Compound; Space group; Case; Functional; Remark; Energy difference ΔE relative to the ferromagnetically initialised solution [meV per Cr atom]
CsK2Cr3Te6; C2/m, #12; ferromagnetic (100) sheets with alternating magnetization; SCAN0; doubtful: it includes the strain energy of another functional's geometry; 76.92